Computed values

[r2SCAN] In4Sc [I4/m]: number of 3d electrons per scandium atom in filled states = 1.9, occupied Sc 3d band center relative to the Fermi level = -1.49 eV, number of 5s electrons per indium atom in filled states = 1.2, occupied In 5s band center relative to the Fermi level = -5.11 eV, number of 5p electrons per indium atom in filled states = 2.0, occupied In 5p band center relative to the Fermi level = -3.41 eV
[r2SCAN] SnAlZn2Rh4 (101) [P4/mmm], top layer a half-occupied layer of Zn, then 2 Rh: E_vac − EF = 4.42 eV
[r2SCAN with HSE06 band edges] B-Nb2O5 [C2/c], interstitial H, in the growth that favours it most (remark: further charges may be stable): formation energy with the Fermi level at midgap = -0.49 eV
[PET-MAD-S 1.6 (machine-learned potential)] Li2KF3 [I4/mmm]: min. optical phonon freq. at Γ (imag. as negative) = 106.5 cm-1
[HSE06] AlCuPt (110) [F-43m], 6.1 Å slab: E_vac − EF = 4.45 eV
[r2SCAN] In2ZnMg2 [Amm2]: number of 3d electrons per zinc atom in filled states = 10, occupied Zn 3d band center relative to the Fermi level = -7.70 eV, number of 5s electrons per indium atom in filled states = 1.5, occupied In 5s band center relative to the Fermi level = -5.57 eV, number of 5p electrons per indium atom in filled states = 2.9, occupied In 5p band center relative to the Fermi level = -3.13 eV
[HSE06 with spin–orbit coupling] 4H-SnS2, conduction-band electrons: Seebeck coefficient α for a doping density of 1e+18/cm³ at 600 K = -581 μV/K, Seebeck coefficient α for a doping density of 1e+19/cm³ at 600 K = -384 μV/K, Seebeck coefficient α for a doping density of 1e+20/cm³ at 600 K = -197 μV/K, Seebeck coefficient α for a doping density of 1e+21/cm³ at 600 K = -72 μV/K
[r2SCAN] Cd2PI [I-42d]: bulk modulus B0 = 35 GPa
[r2SCAN+rVV10] stannite SnZnAg2Te4: electric field gradient Vzz at Sn = 1.87 ×10²¹ V/m², Sn-site field-gradient asymmetry parameter = 0.00, electric field gradient Vzz at Te = 42.8 ×10²¹ V/m², Te-site field-gradient asymmetry parameter = 0.54
[HSE06 with spin–orbit coupling] interface of InAs0.5P0.1875Sb0.3125 with AlGaSb (Al content 37.5%) grown on GaSb(001): barrier height for electrons going from InAs0.5P0.1875Sb0.3125 to Al0.375Ga0.625Sb = 1.031 eV, barrier height for holes going from InAs0.5P0.1875Sb0.3125 to Al0.375Ga0.625Sb = -0.172 eV, computed bandgap of InAs0.5P0.1875Sb0.3125 = 0.199 eV, computed bandgap of Al0.375Ga0.625Sb = 1.058 eV
[r2SCAN] NaTiO5As [P2_1/c]: ω_max = 956 cm-1, ⟨ωph⟩ = 388 cm-1, Debye temperature θD from the average phonon frequency = 744 K, width of the widest forbidden frequency range between phonon bands = 65 cm-1, energy of zero-point lattice vibrations = 72.1 meV/atom, cv at 298 K = 0.653 kJ/(kg K)
[r2SCAN+rVV10] C14H21NO [P2_1]: energy above the convex hull = 133 meV/atom, E_coh = 4.58 eV per atom, mass per unit volume = 1.27 g/cm³
[PET-OMAD-S (machine-learned potential)] Au4Hf [I4/m]: min. optical phonon freq. at Γ (imag. as negative) = 75.93 cm-1
[rVV10] Ag2ThBr6 [P-31m]: min. optical phonon freq. at Γ (imag. as negative) = 20.92 cm-1
[r2SCAN] RuCu2Zn8 [C2/m]: electric field gradient Vzz at Ru = 6.13 ×10²¹ V/m², Ru-site field-gradient asymmetry parameter = 0.55, magnitude of CQ(Ru) = 68.2 MHz, highest zero-field quadrupole resonance frequency of the Ru nuclei = 19.4 MHz, electric field gradient Vzz at Cu = -1.47 ×10²¹ V/m², Cu-site field-gradient asymmetry parameter = 0.78
[r2SCAN] SrSeF6 [Fm-3m]: electric field gradient Vzz at Sr = 0.00 ×10²¹ V/m², electric field gradient Vzz at Se = 0.00 ×10²¹ V/m², electric field gradient Vzz at F = 13.9 ×10²¹ V/m², F-site field-gradient asymmetry parameter = 0.00
[HSE06] CrLa2BaN4 [Cmcm]: computed smallest direct gap = 0.31 eV
[PBEsol+U] layered hexagonal MoMgN2: computed electronic band gap = 0.74 eV
[r2SCAN] CuSbAsO6 [C2/c]: energy above the convex hull = 62 meV/atom, E_coh = 4.13 eV per atom, mass per unit volume = 6.06 g/cm³, heat of formation with spin-orbit effects included = -1.201 eV per atom
[r2SCAN] CuSc4C2Sb [P-6m2]: mean Bader atomic volume of scandium = 10.7 Å^3, mean Bader atomic volume of copper = 24.8 Å^3, mean Bader atomic volume of carbon = 18.1 Å^3, mean Bader atomic volume of antimony = 32.0 Å^3
[PBEsol] InV3 [P4/mmm]: computed electronic band gap = 0.00 eV; vs measured: InV3 (phase not stated): band gap = 0 eV (a metal, no gap)
[rVV10] C6H2Cl2Te4 [P2_1/c]: formation energy = 0.28 eV per atom
[r2SCAN] CuNiCaSi2 [I-4m2]: Ca-3d N(EF) per eV per Ca atom = 0.39, Ni-3d N(EF) per eV per Ni atom = 0.70, Cu-3d N(EF) per eV per Cu atom = 0.15, Si-3p N(EF) per eV per Si atom = 0.44
[r2SCAN] FeMn2Ti3 [P4/mmm]: elastic stiffness constant C11 = 180 GPa, elastic stiffness constant C12 = 3.3 GPa, elastic stiffness constant C13 = 21.3 GPa, elastic stiffness constant C33 = 152 GPa, elastic stiffness constant C44 = 62.1 GPa, elastic stiffness constant C66 = 59.5 GPa
[r2SCAN+rVV10] Au(111)–single-layer HfSe2 interface: unrelaxed work of adhesion = 0.556 J m⁻², sheet-to-surface distance = 2.89 Å, work function Φ of the contact = 5.32 eV, sheet-induced vacuum level shift = -0.376 eV
[r2SCAN] Zn2MgSe3 [Cc]: εs = 8.5
[r2SCAN+rVV10] SnZnSSe [P3m1], +1% biaxial strain in the (0001) plane: mean atomic volume = 25.9 Å³ per atom
[r2SCAN+rVV10] PtTe [P4_2/mmc]: formation energy = -0.25 eV per atom
[r2SCAN] Mg4Ag2Ga [R-3m]: unscreened Drude plasma frequency ħω_p = 6.51 eV, lowest bare plasma energy over all polarisations = 6.09 eV, ħω of the lowest plasmon = 10.42 eV, LSPR quality factor −ε′/ε″ (λ = 633 nm) = 1.2, solar absorptance of an opaque sample = 21 %, VLT (10 nm film) = 19 %
[r2SCAN] Ba2Rh5Ga4 [Fmmm]: unscreened Drude plasma frequency ħω_p = 2.96 eV, lowest bare plasma energy over all polarisations = 2.19 eV, ħω of the lowest plasmon = 12.10 eV, LSPR quality factor −ε′/ε″ (λ = 633 nm) = 0.11, solar absorptance of an opaque sample = 43 %, VLT (10 nm film) = 35 %
[HSE06] MoK3H8 [I-42m]: computed smallest direct gap = 3.11 eV
[r2SCAN] GaSi23 [Pm-3n]: modulus of rigidity = 50.4 GPa, Young's modulus E = 126 GPa, Poisson ratio = 0.25, mass per unit volume = 2.25 g/cm³, modulus of hydrostatic compression = 82.9 GPa, universal anisotropy index (5G_V/GR + KV/KR − 6) = 0.03